{"formula": "cristobalite-type boron arsenate", "sg": "I-4", "case": "Be(B) center", "xc": "r²SCAN with HSE06 band edges", "remark": "further charges may be stable", "emission linewidth at room temperature for electron capture by the 0 charge state [eV]": 0.81}
{"formula": "trigonal Br7Nb3S", "sg": "P3m1", "case": "V(S) center", "xc": "r²SCAN+rVV10 with HSE06 band edges", "emission linewidth at room temperature for electron capture by the +1 charge state [eV]": 0.27}
{"formula": "orthorhombic Ga2GeO5", "sg": "Cmcm", "case": "N(O) center, direct coordinates 0 0.26 0.25, Wyckoff symbol 4c", "xc": "r²SCAN with HSE06 band edges", "remark": "further charges may be stable", "emission linewidth at room temperature for electron capture by the 0 charge state [eV]": 0.73}
{"formula": "monoclinic BF13Sn5", "sg": "P21/c", "case": "In(Sn) center, Wyckoff 4e, x = 0.38, y = 0.16, z = 1.0", "xc": "r²SCAN+rVV10 with HSE06 band edges", "emission linewidth at room temperature for electron capture by the 0 charge state [eV]": 0.76}
{"formula": "monoclinic CaO21P6Ta2", "sg": "C2/m", "case": "Ti(Ta) center, Wyckoff site 4g, x = 0, y = 0.24, z = 0", "xc": "r²SCAN with HSE06 band edges", "remark": "further charges may be stable", "emission linewidth at room temperature for electron capture by the 0 charge state [eV]": 0.86}
{"formula": "trigonal Al3Ge2O14SbSr3", "sg": "P321", "case": "Li(Sr) center", "xc": "r²SCAN with HSE06 band edges", "remark": "further charges may be stable", "emission linewidth at room temperature for electron capture by the 0 charge state [eV]": 0.71}
{"formula": "monoclinic barium hexaselenohypodiphosphate (Ba2P2Se6)", "sg": "P21/c", "case": "Sb(Se) center, Wyckoff 4e, x = 0.33, y = 0.52, z = 0.26", "xc": "r²SCAN+rVV10 with HSE06 band edges", "emission linewidth at room temperature for electron capture by the 0 charge state [eV]": 0.32}
{"formula": "monoclinic Rb2ScTbTe4", "sg": "P2/m", "case": "V(Sc) center", "xc": "r²SCAN+rVV10 with HSE06 band edges", "remark": "further charges may be stable", "emission linewidth at room temperature for electron capture by the -2 charge state [eV]": 0.28}
{"formula": "chalcopyrite In0.5Al0.5As", "case": "V(In) center", "xc": "r²SCAN+rVV10 with HSE06 band edges", "remark": "further charges may be stable", "emission linewidth at room temperature for electron capture by the -1 charge state [eV]": 0.23}
{"formula": "orthorhombic Mg3MoN4", "sg": "Pmn21", "case": "Mo(i) center", "xc": "r²SCAN with HSE06 band edges", "remark": "further charges may be stable", "spectral width of the emission at room temperature (h⁺ capture, initial q = +1) [eV]": 0.42}
{"formula": "insoluble anhydrite (calcium sulfate)", "case": "Na(Ca) center", "xc": "r²SCAN with HSE06 band edges", "remark": "further charges may be stable", "emission linewidth at room temperature for electron capture by the 0 charge state [eV]": 0.82}
{"formula": "triclinic KLi4NbO5", "sg": "P-1", "case": "N(O) center, Wyckoff position 2i (0.42, 0.71, 0.87)", "xc": "r²SCAN with HSE06 band edges", "remark": "further charges may be stable", "emission linewidth at room temperature for electron capture by the 0 charge state [eV]": 0.74}
{"formula": "monoclinic Ca4N4Si", "sg": "P21/c", "case": "Si(N) center, Wyckoff 4e, x = 0.4, y = 0.53, z = 0.6", "xc": "r²SCAN with HSE06 band edges", "remark": "further charges may be stable", "spectral width of the emission at room temperature (h⁺ capture, initial q = -1) [eV]": 0.46}
{"formula": "monoclinic O6Si2Zr", "sg": "C2/c", "case": "Al(Si) center", "xc": "r²SCAN with HSE06 band edges", "remark": "further charges may be stable", "emission linewidth at room temperature for electron capture by the 0 charge state [eV]": 0.83}
{"formula": "monoclinic AlNbO8Sr4", "sg": "P21/c", "case": "Ni(Nb) center", "xc": "r²SCAN with HSE06 band edges", "spectral width of the emission at room temperature (h⁺ capture, initial q = -2) [eV]": 0.65}
{"formula": "monoclinic Bi2O6Te", "sg": "P21/c", "case": "V(O) center, Wyckoff 4e, x = 0.14, y = 0.09, z = 0.22", "xc": "r²SCAN with HSE06 band edges", "remark": "further charges may be stable", "emission linewidth at room temperature for electron capture by the +2 charge state [eV]": 0.72}